Formula & Symmetry & Method & Result \\
\hline
Ca$_6$SnSiO$_2$ & P4/mmm & DFT-LDA & unit cell volume 202.6 Å³; number of formula units Z 1 \\
wurtzite InN & P63mc & r²SCAN+D4 & conventional cell volume 61.84 Å³; number of formula units Z 2; volume per atom 15.46 Å³ \\
intermetallic Ti$_2$PtNiAl$_2$ & P$\bar{6}$m2 & r2SCAN meta-GGA & volume of the conventional unit cell 87.42 Å³; number of formula units Z 1; volume per atom 14.57 Å³ \\
Zn4S2SeTe & Aem2 & HSE06 hybrid DFT & unit-cell volume 728.7 Å³; number of formula units Z 4 \\
sodium manganese silicate & Pc & GGA-PBE & unit cell volume 215.4 Å³; number of formula units Z 2 \\
GeAs$_2$Te$_4$ & R$\bar{3}$m & r²SCAN+rVV10 & volume of the conventional unit cell (hexagonal axes, Z = 3) 583.8 Å³ \\
Pb$_2$Sn$_2$S$_3$Te & P$\bar{1}$ & r²SCAN+rVV10 & volume of the conventional unit cell 215.5 Å³; number of formula units Z 1 \\
Ru$_2$SiP & P4/mmm & PET-MAD-S 1.6 (machine-learned potential) & unit-cell volume 49.45 Å³; number of atoms in the cell 4 \\
intermetallic Co$_2$PdNi$_2$ & I4/mmm & EAM (force field) & volume of the unit cell 118.8 Å³; number of formula units Z 2; volume per atom 11.88 Å³ \\
intermetallic V$_2$Au & C2/m & GGA-PBEsol & conventional cell volume 171.7 Å³; number of atoms in the cell 12 \\
barium platinate & P6$_3$/mmc & LDA+SOC & unit cell volume (Z = 2) 144.9 Å³ \\
lanthanum nickel phosphide (LaNi$_2$P$_2$) & I4/mmm & GGA-PBEsol & unit cell volume 149.2 Å³; number of atoms in the cell 10; volume per atom 14.92 Å³ \\
barium silver oxide (BaAgO$_2$) & P4$_2$/mmc & r2SCAN meta-GGA & unit cell volume (8 atoms) 139.9 Å³ \\
InB$_3$N$_4$ & R3m & PET-OMAD-S (machine-learned potential) & unit cell volume (hexagonal axes, 24 atoms) 188.7 Å³; volume per atom 7.864 Å³ \\
lutetium hafnium niobium oxide (LuHfNbO$_6$) & Pc & GGA-PBE & unit cell volume (Z = 2) 216.4 Å³ \\
SiS2 & C2 & GGA-PBEsol & volume of the conventional unit cell 653.6 Å³; number of atoms in the cell 24 \\